Simulation summary

HSE06 hybrid DFT run on Cs2Li3At5 (0 1 0) (C2/m, monoclinic), 7.2 Å film finished: calculated smallest direct gap = 3.638 eV
HSE06 hybrid DFT run on Na2CdSiSe2Te2 (C2, monoclinic), on the lattice of Ag2CdSiSe2Te2 finished: calculated smallest direct gap = 1.974 eV
SCC-DFTB+LJ (tight binding) run on monoclinic benzene (C6H6) (P21/c, monoclinic), +3% biaxial strain in the (001) plane, other dimensions held finished: calculated smallest direct gap = 5.319 eV
HSE06 hybrid DFT run on Sn2Ge2SeTe3 (Pm, monoclinic), +1.6% uniaxial strain along [010], other dimensions held finished: calculated smallest direct gap = 0.899 eV
HSE06 hybrid DFT run on zinc-blende CdTe (F-43m), -1% biaxial strain in the (110) plane finished: calculated smallest direct gap = 1.509 eV [measured: unstrained CdTe (F-43m): band gap = 1.45 eV (bulk)]
HSE06 hybrid DFT run on Li2Ba2SbBi (P-6m2), +4.5% shear strain between [0001] and [11-20] finished: calculated smallest direct gap = 1.286 eV, hole mass (harmonic mean over directions) = 0.224 m_e, energy relative to the unstrained cell = 5.290 meV/atom, shear stress = 1.151 GPa
B3LYP run on delafossite YCuO2 (R-3m, rhombohedral) finished: calculated smallest direct gap = 4.566 eV
M06-SX run on Ba3Sc4O9 (R-3, rhombohedral) finished: calculated smallest direct gap = 5.727 eV
HSE06 hybrid DFT run on Au2ZnSnS4 (I-42m) finished: calculated smallest direct gap = 0.319 eV
r2SCAN meta-GGA run on ZnHfO3 (R3c) finished: calculated smallest direct gap = 4.236 eV
HSE06 hybrid DFT run on KMgPCl6 (P312, trigonal) finished: calculated smallest direct gap = 4.120 eV
CAM-B3LYP run on Pb2GeSe2Te (P3m1, trigonal) (remark: doubtful: it relaxed to a cell whose proportions differ from the given one's by over 8%) finished: calculated smallest direct gap = 3.572 eV
HSE06 hybrid DFT run on Mg2Cd5STe6 (R3m), +2.4% biaxial strain in the (0001) plane, other dimensions held finished: calculated smallest direct gap = 1.248 eV, energy relative to the unstrained cell = 10.64 meV/atom, mean in-plane stress, positive in tension = 2.025 GPa
DFT (PBEsol) run on ZrGeO4 (I41/amd, tetragonal), +1% biaxial strain in the (001) plane, other dimensions held finished: calculated smallest direct gap = 4.182 eV
BEEF-vdW run on CaSn2Te3 (P-3m1, trigonal), -1% biaxial strain in the (0001) plane finished: calculated smallest direct gap = 0.784 eV
EV93 run on In3Ga2P2As3 (Cm, monoclinic) finished: calculated smallest direct gap = 0.745 eV